Compound; Symmetry; Functional; Electronic heat capacity coefficient γ [mJ/(mol K²)]
InRhTe2 (indium rhodium telluride); R-3m; PBEsol+DMFT; 5.188